First-principles data

Ni18Co5O24 (P-3m1) by r2SCAN+U -> conventional cell volume 437.1 Å³, number of atoms in the cell 47
BaSrCu2O4 (I4/mmm) by PBE -> conventional cell volume 233.8 Å³, number of atoms in the cell 16
Ni3Au3Ga2 (Pmmm) by HSE06 -> conventional cell volume (Z = 1) 111.8 Å³
MgC2 (P4_2/mnm) by HSE06 -> conventional cell volume (Z = 2) 76.32 Å³
CaYGaO4 (I4mm) by PBE -> conventional cell volume 172.1 Å³, number of atoms in the cell 14
Pd4Au7 (P-1) by r2SCAN -> conventional cell volume 181.6 Å³, number of formula units Z 1
MnReF6 (R-3) by r2SCAN+U -> conventional cell volume (hexagonal axes, 24 atoms) 340.1 Å³
Mg2HfTiO6 (R3) by r2SCAN -> conventional cell volume (hexagonal axes) 323.7 Å³, number of formula units Z 3
Sc2BiSe (P6_3/mmc) by r2SCAN+rVV10 -> conventional cell volume 186.2 Å³, number of atoms in the cell 8
GaAlS2 (P3m1) by rev-vdW-DF2 -> conventional cell volume 87.44 Å³, number of formula units Z 1
Mg6SSe5 (C2/m) by N12 -> conventional cell volume (Z = 2) 464.9 Å³
Li3TaNb2O9 (Cm) by PBEsol -> conventional cell volume (Z = 2) 368.1 Å³
WPd4 (R-3m) by PBEsol -> conventional cell volume (hexagonal axes, 15 atoms) 221.0 Å³, volume per atom 14.73 Å³
Rh2SnSi (Pmmn) by r2SCAN -> conventional cell volume (8 atoms) 131.8 Å³
Sr2AgF7 (P-1) by r2SCAN -> conventional cell volume 331.6 Å³, number of formula units Z 2
Pt19Ag6Au5B4 (P31m) by r2SCAN -> conventional cell volume (34 atoms) 512.4 Å³
RbKCdSn (Amm2) by SCAN -> conventional cell volume (16 atoms) 630.8 Å³
L21 Mn2TiSi by r2SCAN -> conventional cell volume 190.7 Å³, number of formula units Z 4, volume per atom 11.92 Å³
quartz-type GaPO4 by r2SCAN -> conventional cell volume (18 atoms) 230.9 Å³, volume per atom 12.83 Å³
C14H12N2O5 (P-1) by r2SCAN+rVV10 -> conventional cell volume (66 atoms) 611.8 Å³
MgZn (Pm-3m) by r2SCAN -> conventional cell volume 34.72 Å³, number of atoms in the cell 2
HfTiCCl2 (P-3m1) by r2SCAN+rVV10 -> conventional cell volume (Z = 2) 165.7 Å³
LaAl4 (I4/mmm) by revPBE -> conventional cell volume 215.4 Å³, number of atoms in the cell 10
HfAl3Si (Pmmn) by r2SCAN -> conventional cell volume (Z = 2) 167.9 Å³